When C16H10CdN4O4S2 in P-1 is calculated with r2SCAN + SOC, the valence-band spin splitting is 0.00 meV, the linear spin-splitting coefficient for holes is 0.00 eV Å, the conduction-band spin splitting is 0.00 meV and the linear spin-splitting coefficient of the conduction band is 0.00 eV Å.
We ran r2SCAN+rVV10 on Si2Se in Cmcm and found that its K_0 is 40 GPa.
When Ga12OS11 in P321 is calculated with HSE06+D3, the net magnetization is 0.00 Bohr magnetons per atom.
When Hg on Ag's site in AgCuHgGeS4 in I-4 (in the growth that favours it most) is calculated with r2SCAN with HSE06 band edges, the ΔH_f (E_F = E_VBM + E_g/2) is -0.03 eV.
We ran r2SCAN with HSE06 band edges on Cl on O's site in SrSnO3 in Cmcm (site 8f at 0 0.37 0.55, in the growth that favours it most) (remark: further charges may be stable) and found that its formation energy at the VBM for charge state -1 is 8.39 eV.
When Tl2Dy2ZrSe6 in C2/m is calculated with r2SCAN+rVV10, the E_f is -1.58 eV per atom.
We ran r2SCAN on Ir3Ni2V3 in Immm and found that its volume is 12.9 Å³/atom.
When the Cu interstitial in BN in F-43m is calculated with r2SCAN with HSE06 band edges, the unpaired electron number in the q = +2 state is 1, the unpaired electron number in the q = +1 state is 0.00, the unpaired electron number in the q = 0 state is 1 and the unpaired electron number in the q = -1 state is 0.00.
When SnCuLaSe3 in Cmcm is calculated with r2SCAN+rVV10, the m*_DOS (electrons) is 1.7 mₑ, the conduction-band effective DOS at 300 K is 5.5e+19 cm^-3, the energy separation to the next conduction band is 0.00 eV, the hole effective mass is 1.2 mₑ, the valence band DOS mass is 2.1 mₑ and the effective density of states for holes at T = 300 K is 7.6e+19 cm^-3.
We ran r2SCAN on Sn substituting for Ga neighboring a vacant Ga site in GaN and found that its (+/0) thermodynamic transition level above the valence band edge is 0.37 eV, its acceptor ionization energy (0/−) is 1.02 eV and its (−/2−) thermodynamic transition level above the valence band edge is 1.44 eV.
When SrMgAu2Sn in I-4m2 is calculated with optB86b-vdW, the E_f is -0.64 eV per atom.
We ran r2SCAN on CoSmSi in P4/nmm (remark: 4f levels left out) and found that its theoretical band gap is 0.00 eV.
We ran GW (G0W0 from r2SCAN) on spinel Ga2MgO4 and found that its theoretical band gap is 6.00 eV.
We ran r2SCAN+rVV10 on Li4Ba2TlBi3 in P-4m2 and found that its volume is 27.9 Å³/atom.
When RhFeLaP2 in I-4m2 is calculated with r2SCAN, the resistivity–mean free path product along the worst axis is 25.0 ×10⁻¹⁶ Ω m².
We ran r2SCAN on dilute Y substituting for W in delta-WN and found that its enthalpy of dissolution per solute atom at saturation is 0.19 eV and its misfit volume ΔV is 6.7 Å³ per solute atom.